Calculated properties

Calculations on a cubic Lu2O3(110)/bcc Ta(110) stack with r²SCAN+rVV10 (remark: an idealized interface; this method failed its lab check) yield an inverse interface capacitance with frozen ions of -1.4 m²/F and an added equivalent oxide thickness with frozen ions of -0.5 Å.
Calculations on a cubic ZrO2(111) (distorted by relaxation)/cubic TaC(100) stack with r²SCAN+rVV10 (remark: an idealized interface; this method failed its lab check) yield an inverse interface capacitance with frozen ions of 0.0 m²/F and an added equivalent oxide thickness with frozen ions of 0.0 Å.
Calculations on an orthorhombic PbZrO3(001) (distorted by relaxation)/fcc Ag(100) stack with r²SCAN+rVV10 (remark: an idealized interface; this method failed its lab check) yield an inverse interface capacitance with frozen ions of 0.4 m²/F and an added equivalent oxide thickness with frozen ions of 0.1 Å.
Calculations on Fd-3m La2Hf2O7(110) on P63/mmc Ti(0001) with r²SCAN+rVV10 (remark: an idealized interface; this method failed its lab check) yield an inverse interface capacitance with frozen ions of -0.2 m²/F and an added equivalent oxide thickness with frozen ions of -0.1 Å.